RPBE gives manganese phosphide (MnP) (Pnma, orthorhombic) (remark: other calculations of this phase find no net moment) a magnetic moment of 1.33 μB per formula unit.